Computed values

formula & space group & case & method & remark & Seebeck coefficient at 300 K (doping 1e+18 per cm³) [μV/K] & Seebeck coefficient at 300 K (doping 1e+19 per cm³) [μV/K] & Seebeck coefficient at 300 K (doping 1e+20 per cm³) [μV/K] & Seebeck coefficient at 300 K (doping 1e+21 per cm³) [μV/K] \\
\hline
PdSb$_{2}$F$_{12}$ & P$\bar{1}$ & hole-type charge carriers & r2SCAN + spin-orbit coupling & The undoped crystal's own electrons and holes change the coefficient by 10 μV/K or more up to 10¹⁹ per cm³ at 600 K and up to 10²⁰ at 900 K, and the second set's often at heavier doping and lower temperature too. Those values, of which some even have their sign reversed, hang on the gap, and on giving electrons and holes the same relaxation time. r2SCAN usually makes a gap too narrow. HSE06 gives these bands a gap of 2.87 eV; The holes are so heavy that they may hop rather than move in bands, which the calculation assumes & 790 & 592 & 393 & 188 \\
CsLuS$_{2}$ & R$\bar{3}$m & hole-type charge carriers & r2SCAN + spin-orbit coupling & - & 522 & 329 & 164 & 60 \\